{"compound": "monoclinic La₂MgO₄ (lanthanum magnesium oxide)", "space_group": "C2/m", "method": "r2SCAN", "calculated band gap [eV]": 3.5}